Calculated properties

## ScHf₂Ni₄Si₄ in Immm, orthorhombic
r2SCAN meta-GGA results
stiffness coefficient c44: 108 GPa
stiffness coefficient c55: 112 GPa
stiffness coefficient c66: 127 GPa

## Ti12SnSb3 in Pmmm
r2SCAN meta-GGA results
stiffness coefficient c11: 220 GPa
stiffness coefficient c12: 71.2 GPa
stiffness coefficient c13: 67.9 GPa
stiffness coefficient c22: 219 GPa
stiffness coefficient c23: 65.8 GPa
stiffness coefficient c33: 223 GPa

## HfZrZn4 in F-43m
r2SCAN meta-GGA results
stiffness coefficient c11: 213 GPa
stiffness coefficient c12: 70.2 GPa
stiffness coefficient c44: 76.9 GPa

## UAl₄ in Imma, orthorhombic
r2SCAN meta-GGA results
stiffness coefficient c44: 53.9 GPa
stiffness coefficient c55: 69.6 GPa
stiffness coefficient c66: 74.0 GPa